DFT results

Calculations on Al32Ge16Te15S (No. 81) with HSEsol yield a calculated E_gap of 1.51 eV.

Calculations on Na2OsO4 (No. 189) with hybrid DFT (HSE06) yield a calculated E_gap of 1.77 eV.

Calculations on Na4AuI2Cl (P2/m) with mTASK yield a calculated E_gap of 4.58 eV.

Calculations on CaBiO3 (No. 146) with DFT (PBEsol) yield a calculated E_gap of 1.80 eV.

Calculations on Sr3Mn2AlO9 (No. 164) with hybrid DFT (HSE06) yield a calculated E_gap of 0.00 eV.

With SCAN, we obtain for SiRu2O6 (No. 162) a calculated E_gap of 0.00 eV.

With HSE06+D3(BJ), we obtain for NbSn2S6 (No. 148) a calculated E_gap of 0.00 eV.

Calculations on ZrS3 (P21/m) with hybrid DFT (HSE06) yield a calculated E_gap of 1.98 eV. Experimentally, ZrS3 (P21/m) has an optical gap of 2.2 eV (ZrSe3 type, optical absorption).

With r2SCAN-L, we obtain for AgSbSe (No. 31) a calculated E_gap of 0.00 eV.

Calculations on CaMgSeS (No. 38) with hybrid DFT (HSE06) yield a calculated E_gap of 3.56 eV.

Calculations on natrochalcite-type NaCo2Mo2O10H3 with hybrid DFT (HSE06) yield a calculated E_gap of 3.99 eV.

With hybrid DFT (HSE06), we obtain for LaMnN3 (No. 12) a calculated E_gap of 1.93 eV.

With hybrid DFT (HSE06), we obtain for Sr3PuTe4 (P4/mmm) a calculated E_gap of 0.00 eV.

With hybrid DFT (HSE06), we obtain for ScBiS3 (No. 11) a calculated E_gap of 1.89 eV.

With hybrid DFT (HSE06), we obtain for Ag2VO2(AsO4) (P-1) a calculated E_gap of 2.90 eV.

With DFT (r2SCAN), we obtain for Nb2CrMn (No. 225) (keeping the Nb2CrRu lattice) a calculated E_gap of 0.00 eV.

Calculations on BiVO4 (C2) with hybrid DFT (HSE06) yield a calculated E_gap of 4.27 eV.

With PBEsol-1/2, we obtain for trirutile-type nickel tantalate (cell and ions relaxed in r2SCAN+U) a calculated E_gap of 1.44 eV.

Calculations on SrGdAuTe3 (No. 63) with r2SCAN+rVV10 yield a calculated E_gap of 0.85 eV.

Calculations on Ca3In2P4 (No. 58) with hybrid DFT (HSE06) yield a calculated E_gap of 1.48 eV.

Calculations on C28H28CoN2O12 (No. 2) with hybrid DFT (HSE06) yield a calculated E_gap of 3.25 eV.

Calculations on Ba3Ho2P4S16 (Pbcn) (on the r2SCAN structure) with CAM-B3LYP (remark: 4f levels left out) yield a calculated E_gap of 6.33 eV.

With hybrid DFT (HSE06), we obtain for In2Ga4SeS5 (No. 9) a calculated E_gap of 2.21 eV.

Calculations on Ba7IrAu3 (No. 8) with DFT (r2SCAN) yield a calculated E_gap of 0.00 eV.

Calculations on InBO3 (Pnma) with hybrid DFT (HSE06) yield a calculated E_gap of 4.55 eV. When InBO3 (calcite type, R-3c) is measured, the band gap is 5.3 eV (powder).

With hybrid DFT (HSE06), we obtain for RbSr2PuBr8 (No. 10) a calculated E_gap of 3.43 eV.

Calculations on Cs2NiTe2 (No. 5) with hybrid DFT (HSE06) yield a calculated E_gap of 1.67 eV.

Calculations on FeIr2Al4 (No. 131) with SCAN yield a calculated E_gap of 0.00 eV.

Calculations on Ca2Sn3O8 (No. 186) with DFT (r2SCAN) yield a calculated E_gap of 2.84 eV.

Calculations on Y3Pd5Cu2 (No. 127) with DFT (r2SCAN) yield a calculated E_gap of 0.00 eV.

With r2SCAN+D4, we obtain for potassium hexaboride (No. 221) a calculated E_gap of 0.00 eV.

With hybrid DFT (HSE06), we obtain for LuMnF6 (I4/mmm) a calculated E_gap of 3.22 eV.